Computed values

## Cr<sub>2</sub>OsSi (F-43m)
r²SCAN results
formation enthalpy: -0.2 eV per atom

## cubic perovskite thallium cadmium trichloride
r2SCAN+rVV10 results
formation enthalpy: -1.3 eV per atom

## LiCuGa<sub>2</sub>Te<sub>4</sub> (I-4)
LDA results
formation enthalpy: -0.4 eV per atom

## CsCaI3 (Pm-3m)
r2SCAN+rVV10 results
formation enthalpy: -1.8 eV per atom

## CsMnVF6 (Imma)
r2SCAN+U results
formation enthalpy: -3.1 eV per atom

## SrHgCd (P6<sub>3</sub>/mmc)
r²SCAN results
formation enthalpy: -0.5 eV per atom

## NiBrCl<sub>2</sub> (P2/m)
r2SCAN+rVV10 results
formation enthalpy: -0.8 eV per atom

## Li<sub>3</sub>Tl (Pm-3m)
r²SCAN results
formation enthalpy: -0.2 eV per atom

## LiBO<sub>2</sub> (lithium metaborate) (Pnma)
r²SCAN results
formation enthalpy: -2.5 eV per atom
measured: LiBO2 (P21/c): formation enthalpy -1032.2 kJ/mol, or -2.6745 eV/atom (298.15 K)

## CuAu3S2 (C2/m)
r²SCAN results
formation enthalpy: -0.1 eV per atom

## zinc-blende lead monosulfide
PET-OMAD-S (machine-learned potential) results
formation enthalpy: -0.3 eV per atom
measured: PbS (Fm-3m): formation enthalpy -100.4 kJ/mol (298 K)

## Sc4Be3Ge4 (P-6m2)
r²SCAN results
formation enthalpy: -0.6 eV per atom

## BaIn2 (Imma)
r²SCAN results
formation enthalpy: -0.7 eV per atom

## RbHTe (P4/nmm)
r2SCAN+rVV10 results
formation enthalpy: -0.6 eV per atom

## Cs4ThO4 (C2/m)
r²SCAN results
formation enthalpy: -2.0 eV per atom

## KMgSb (P4/nmm)
r²SCAN results
formation enthalpy: -0.8 eV per atom

## LaAgSn<sub>2</sub>O<sub>6</sub> (Pmn2<sub>1</sub>)
r²SCAN results
formation enthalpy: -2.0 eV per atom

## scheelite-type NaO<sub>4</sub>Re
PBE results
formation enthalpy: -1.8 eV per atom
measured: formation enthalpy -1042 kJ/mol (298.15 K)

## Zr<sub>6</sub>TcAs<sub>2</sub> (P-62m)
r²SCAN results
formation enthalpy: -0.8 eV per atom

## La<sub>5</sub>Pb<sub>3</sub>C (P6<sub>3</sub>/mcm)
PBEsol results
formation enthalpy: -0.5 eV per atom

## NbSiC<sub>2</sub> (P-4m2)
r²SCAN results
formation enthalpy: 0.1 eV per atom

## YbOsSi<sub>2</sub> (Cmcm)
r²SCAN results
formation enthalpy: -0.6 eV per atom

## EuSbS2F (P4/nmm)
r2SCAN+rVV10 results
formation enthalpy: -2.0 eV per atom

## VIBr<sub>2</sub> (P-1)
r2SCAN+U+rVV10 results
formation enthalpy: -0.9 eV per atom

## Pt<sub>2</sub>B (Fm-3m)
r²SCAN results
formation enthalpy: -0.2 eV per atom

## TlInCl<sub>2</sub> (Pmmn)
r2SCAN+rVV10 results
formation enthalpy: -1.1 eV per atom

## CdGa<sub>2</sub>GeN<sub>4</sub> (Pmn2<sub>1</sub>)
r2SCANh results
formation enthalpy: -0.4 eV per atom

## MgPd<sub>6</sub>PbB (F-43m)
r²SCAN results
formation enthalpy: -0.4 eV per atom

## LiMnAs (P4/nmm)
PBE results
formation enthalpy: -0.5 eV per atom

## Ta<sub>9</sub>O<sub>21</sub>(PO<sub>4</sub>) (I-4)
HSE06 results
formation enthalpy: -2.9 eV per atom

## Hf<sub>2</sub>Nb<sub>2</sub>C<sub>2</sub>Te<sub>3</sub> (P-6m2)
PBE results
formation enthalpy: -0.7 eV per atom

## TiNb<sub>10</sub>Cu (P3m1)
r²SCAN results
formation enthalpy: 0.0 eV per atom